rev-vdW-DF2 run on C (space group R-3m), -1.2% biaxial strain in the (0001) plane finished: unit cell dimension a = 2.435 Å, lattice parameter c = 20.18 Å, density = 2.309 g/cc, mean NN distance = 1.406 Å, minimum distance from C to its nearest neighbors = 1.406 Å, distance from carbon to the furthest atom in its first coordination sphere = 1.406 Å [experiment: unstrained C (lonsdaleite (hexagonal diamond), P63/mmc): density 3.51 g/cm³ (calculated density)]
r²SCAN+rVV10 run on Cs2FeNiH6 (space group Fm-3m) finished: density = 4.40 g/cc, decomposition energy (negative if stable) = 389 meV atom⁻¹, cohesive energy per atom = 2.40 eV/atom, Fermi-level density of states = 0.26 per eV per atom
r2SCAN run on tantalum oxynitride (TaON) (space group Pca21) finished: computed energy gap = 2.17 eV [experiment: TaON (β): band gap 2.4 eV]
r2SCAN run on Hg2SnF6 (space group C2/m) finished: density = 6.74 g/cc, decomposition energy (negative if stable) = -68 meV atom⁻¹, cohesive energy per atom = 3.18 eV/atom
HSE06 run on LiLu(CN2)2 (space group C2/m) finished: computed lowest direct bandgap = 5.03 eV, density = 4.36 g/cc
PBE run on LuRuSi (space group Pnma) finished: density = 9.74 g/cc, decomposition energy (negative if stable) = -37 meV atom⁻¹, cohesive energy per atom = 5.99 eV/atom, Fermi-level density of states = 0.78 per eV per atom
r²SCAN, of the electrons alone, at long wavelengths run on elpasolite CLLC (space group Fm-3m) finished: refractive index anisotropy (Δn) = 0.000, index of refraction (n) = 1.680
r²SCAN+rVV10 run on Cs2TiS3 (space group Cmcm) finished: density = 3.70 g/cc, decomposition energy (negative if stable) = -78 meV atom⁻¹, cohesive energy per atom = 4.28 eV/atom
PBEsol run on CeNiSn (space group Pnma), relaxed from Pna2_1 finished: computed energy gap = 0.00 eV
r²SCAN+U run on Rb2LiCrF6 (space group Fm-3m) finished: average volume per atom = 13.6 A^3/atom
r²SCAN+rVV10 run on AgTcCl6 (space group R-3) finished: average volume per atom = 22.3 A^3/atom
r²SCAN+rVV10 run on Li2CaBi2 (space group I4/mmm) finished: magnetic moment per atom = 0.00 μB/atom
PBEsol run on ordered Ga0.5Al0.5P (space group P3m1) finished: bulk modulus = 86 GPa
r²SCAN linear response run on CoRuP (space group Pnma), transition: Curie finished: mean-field Curie temperature from linear-response theory = 669 K, Weiss constant θ from linear-response Jij = 669 K, magnon bandwidth from linear-response theory = 319 meV, Dsw (linear response) = 520 meV Å²
PBE run on (0001) O3-NaTiO2 surface finished: workfunction = 3.01 eV
PET-OMAD-S (machine-learned potential) run on zinc-blende GaAs (space group F-43m), -2.4% uniaxial strain along [110] finished: softest optical mode frequency at q = 0 (negative if unstable) = 257.3 cm⁻¹
HSE06 run on LiCu2VO4 (space group I-42m) finished: computed energy gap = 2.19 eV
r²SCAN+rVV10 run on K2SnAs2 (space group Ibam) finished: lowest Γ-point optical vibrational wavenumber = 52 cm⁻¹, max. Gamma-point phonon frequency (incl. LO/TO splitting) = 238 cm⁻¹
r2SCAN run on KNaCdO2 (space group C2/c) finished: computed energy gap = 1.62 eV
MACE-MPA-0+D3(BJ) (machine-learned potential) run on YSeH (space group P-6m2), under uniaxial strain of +1.6% in the [11-20] direction finished: energy relative to the unstrained structure = 2.076 meV atom⁻¹, uniaxial stress (tension positive) = 2.504 GPa
PBEsol run on GaAlSb2 (space group P-4m2) finished: average volume per atom = 29.0 A^3/atom
r2SCAN run on vanadium monoxide (VO) (space group Pm-3m) finished: maximum magnetic moment on an individual atom = 0.63 Bohr magnetons, magnetisation μ0M = 0.05 T, magnitude of the spin polarization at the Fermi level = 15 %, energy of the lowest non-ferromagnetic order relative to the ferromagnetic state = -7.7 meV per magnetic atom
PBEsol run on ZrCo3B2 (space group P6/mmm) finished: density = 7.99 g/cc, Fermi-level density of states = 0.55 per eV per atom
at 0 K, the Pockels tensor run on CsAlCl4 (space group Pnma) finished: largest linear electro-optic coefficient at constant strain = 0.00 pm/V, max. n³r^S/ε (ε parallel to the field) = 0.00 pm/V, maximum clamped electro-optic figure of merit n³r = 0.0 pm/V